First-principles data

Calculations on Sc2MoRu5B2 (space group P4/mbm) with r²SCAN yield a formation energy of -0.55 eV per atom. Calculations on Ga4CdSb4Te (space group R3m, #160) with BLYP+D3 (remark: doubtful: it includes the strain energy of another functional's geometry) yield a formation energy of -0.28 eV per atom. With r²SCAN, we obtain for MgIrAgIn (space group F-43m) a formation energy of -0.23 eV per atom. With PET-MAD-S 1.6 (machine-learned potential), we obtain for Zn2Ru4VNb (space group P4/mmm, #123) (m/n superlattice, m = 1, n = 1) a formation energy of -0.30 eV per atom. With r²SCAN, we obtain for NbSbO4 (space group P-1, #2) a formation energy of -2.26 eV per atom. Calculations on Zn3Si2As6H4 (space group Fdd2, #43) with r2SCANh yield a formation energy of -0.16 eV per atom. Calculations on Zn2Hg2CdSe5 (space group R3m, #160) with vdW-DF2 yield a formation energy of -0.40 eV per atom. With r²SCAN, we obtain for Sn3In3La10 (space group P-62m, #189) a formation energy of -0.66 eV per atom.